First-principles data

With r2SCAN, we obtain for WNiP₂ (P6₃/mmc) a phonon energy at which the cumulative resistivity at 77 K reaches 50% of its total of 13 meV.

With r2SCAN, we obtain for YbIrIn5 (P4/mmm) a phonon energy at which the cumulative resistivity at 77 K reaches 50% of its total of 9.0 meV.

With PBEsol + SOC, we obtain for Sc₄Sn₂CN (P3̄m1) a phonon energy at which the cumulative resistivity at 77 K reaches 50% of its total of 12 meV.

Calculations on HfAu (P4/nmm) with r2SCAN yield a phonon energy at which the cumulative resistivity at 77 K reaches 50% of its total of 10 meV.